Calculated properties

When C₁₆H₁₄Cl₂N₂O₂ in P2₁/c is calculated with r2SCAN+rVV10, the mean Bader charge (C) is 0.24 e, the mean Bader charge (H) is 0.13 e, the mean Bader charge (O) is -1.26 e, the mean Bader charge (N) is -1.34 e and the mean Bader charge (Cl) is -0.25 e. When CuRhV₆ in Pm3̄ is calculated with DFT (r2SCAN), the mean Bader charge (V) is 0.56 e, the mean Bader charge (Rh) is -2.05 e and the mean Bader charge (Cu) is -1.28 e. We ran r2SCAN+U+rVV10 on CrKRb₂Br₆ in P2₁/c and found that its mean Bader charge (Rb) is 0.86 e, its mean Bader charge (K) is 0.83 e, its mean Bader charge (Cr) is 1.52 e and its mean Bader charge (Br) is -0.68 e. We ran DFT (r2SCAN) on BaLa2Mn6Si6 in I4/mmm and found that its mean Bader charge (Ba) is 1.27 e, its mean Bader charge (La) is 1.48 e, its mean Bader charge (Mn) is 0.40 e and its mean Bader charge (Si) is -1.10 e. When CuCs₂Cl₇ in I4/mmm is calculated with r2SCAN+rVV10, the mean Bader charge (Cs) is 0.89 e, the mean Bader charge (Cu) is 1.00 e and the mean Bader charge (Cl) is -0.40 e. When BaTeSe in Imm2 is calculated with r2SCAN+rVV10, the mean Bader charge (Ba) is 1.45 e, the mean Bader charge (Te) is -0.43 e and the mean Bader charge (Se) is -1.02 e. We ran DFT (r2SCAN) on BiIn₁₅ in P6̄m2 and found that its mean Bader charge (In) is 0.02 e and its mean Bader charge (Bi) is -0.29 e. We ran r2SCAN+U on V₂CaO₄ in P2₁/m and found that its mean Bader charge (Ca) is 1.60 e, its mean Bader charge (V) is 1.90 e and its mean Bader charge (O) is -1.35 e. We ran DFT (r2SCAN) on NbNd₂KO₆ in C2/m and found that its mean Bader charge (K) is 0.84 e, its mean Bader charge (Nd) is 2.22 e, its mean Bader charge (Nb) is 2.72 e and its mean Bader charge (O) is -1.33 e. We ran DFT (r2SCAN) on TiInSe₂ in R3̄m and found that its mean Bader charge (In) is 0.30 e, its mean Bader charge (Ti) is 1.66 e and its mean Bader charge (Se) is -0.98 e. When Pd5Cu6Au in Cmmm is calculated with DFT (r2SCAN), the mean Bader charge (Pd) is -0.25 e, the mean Bader charge (Cu) is 0.27 e and the mean Bader charge (Au) is -0.38 e. We ran DFT (r2SCAN) on MgIr4Zn8 in I4/mmm and found that its mean Bader charge (Mg) is 1.64 e, its mean Bader charge (Ir) is -1.07 e and its mean Bader charge (Zn) is 0.33 e. We ran DFT (r2SCAN) on GaSr₂O₃Cl in P4/nmm and found that its mean Bader charge (Sr) is 1.60 e, its mean Bader charge (Ga) is 1.91 e, its mean Bader charge (O) is -1.43 e and its mean Bader charge (Cl) is -0.81 e. When Ir₂CaSrSi₂ in P4mm is calculated with DFT (r2SCAN), the mean Bader charge (Sr) is 1.26 e, the mean Bader charge (Ca) is 1.30 e, the mean Bader charge (Ir) is -1.53 e and the mean Bader charge (Si) is 0.25 e. When Ni4Zn5 in I4/mmm is calculated with DFT (r2SCAN), the mean Bader charge (Ni) is -0.19 e and the mean Bader charge (Zn) is 0.15 e. We ran DFT (r2SCAN) on CsClO₂ in Cmcm and found that its mean Bader charge (Cs) is 0.90 e, its mean Bader charge (Cl) is 0.92 e and its mean Bader charge (O) is -0.91 e. When MnSO₄ in F4̄3m is calculated with r2SCAN+U, the mean Bader charge (Mn) is 1.65 e, the mean Bader charge (S) is 4.18 e and the mean Bader charge (O) is -1.46 e. We ran DFT (r2SCAN) on LaSb₂O₆ in P3̄1m and found that its mean Bader charge (La) is 2.28 e, its mean Bader charge (Sb) is 2.76 e and its mean Bader charge (O) is -1.30 e. When GaSr₃Sb₃ in Cmce is calculated with r2SCAN+rVV10, the mean Bader charge (Sr) is 1.42 e, the mean Bader charge (Ga) is 0.12 e and the mean Bader charge (Sb) is -1.46 e. We ran DFT (r2SCAN) on SrCu2TiS4 in I222 and found that its mean Bader charge (Sr) is 1.59 e, its mean Bader charge (Cu) is 0.44 e, its mean Bader charge (Ti) is 1.80 e and its mean Bader charge (S) is -1.07 e. We ran DFT (r2SCAN) on ZnCoSr in Imma and found that its mean Bader charge (Sr) is 1.20 e, its mean Bader charge (Co) is -0.64 e and its mean Bader charge (Zn) is -0.56 e. When Sn₂MnEr in Pbam is calculated with DFT (r2SCAN), the mean Bader charge (Er) is 1.47 e, the mean Bader charge (Mn) is 0.36 e and the mean Bader charge (Sn) is -0.91 e. When Ni₉Mn₂Nb in P4/mmm is calculated with DFT (r2SCAN), the mean Bader charge (Nb) is 1.27 e, the mean Bader charge (Mn) is 0.69 e and the mean Bader charge (Ni) is -0.29 e. When PrY3S6 in P21/m is calculated with DFT (r2SCAN), the mean Bader charge (Pr) is 1.98 e, the mean Bader charge (Y) is 2.04 e and the mean Bader charge (S) is -1.35 e. We ran r2SCAN+rVV10 on Mg(H₂PO₄)₂·4H₂O in P1̄ and found that its mean Bader charge (Mg) is 1.79 e, its mean Bader charge (H) is 0.65 e, its mean Bader charge (P) is 3.88 e and its mean Bader charge (O) is -1.44 e. When Ta₃S₄ in P6₃/m is calculated with DFT (r2SCAN), the mean Bader charge (Ta) is 1.48 e and the mean Bader charge (S) is -1.11 e. When Ga₄Pd₂MgSr in R3̄m is calculated with DFT (r2SCAN), the mean Bader charge (Sr) is 1.37 e, the mean Bader charge (Mg) is 1.62 e, the mean Bader charge (Pd) is -1.08 e and the mean Bader charge (Ga) is -0.21 e. When Y₇Te in Cmcm is calculated with DFT (r2SCAN), the mean Bader charge (Y) is 0.26 e and the mean Bader charge (Te) is -1.80 e. We ran DFT (r2SCAN) on Sc2Mo3Ge4 in Pnma and found that its mean Bader charge (Sc) is 1.52 e, its mean Bader charge (Mo) is 0.25 e and its mean Bader charge (Ge) is -0.95 e. When PdCaGe in Pnma is calculated with DFT (r2SCAN), the mean Bader charge (Ca) is 1.39 e, the mean Bader charge (Pd) is -0.95 e and the mean Bader charge (Ge) is -0.44 e. When FeZr₃Ge₃ in C2/m is calculated with DFT (r2SCAN), the mean Bader charge (Zr) is 1.38 e, the mean Bader charge (Fe) is -0.25 e and the mean Bader charge (Ge) is -1.30 e. We ran r2SCAN+rVV10 on ZrY₃Sb₄ in P2/c and found that its mean Bader charge (Y) is 1.70 e, its mean Bader charge (Zr) is 1.59 e and its mean Bader charge (Sb) is -1.67 e.